According to r2SCAN, Mg$_5$ZnGa in P4/mmm has an unscreened Drude ħω_p of 7.28 eV, a minimum principal-axis bare plasma energy ħω_p,min of 7.11 eV, a lowest plasmon frequency of 11.69 eV, a −ε$_1$/ε$_2$ at 633 nm of 1.4, a solar absorptance α$_s$ (opaque) of 19 % and a luminous transmittance of a 10 nm thick film of 20 %.
At the r2SCAN level, CaLa$_2$Pd$_4$As$_4$ in Pmmm shows an unscreened Drude ħω_p of 2.33 eV, a minimum principal-axis bare plasma energy ħω_p,min of 2.07 eV, a lowest plasmon frequency of 13.56 eV, a solar absorptance α$_s$ (opaque) of 54 %, a luminous transmittance of a 10 nm thick film of 34 % and a hyperbolic window width of 0.00 eV.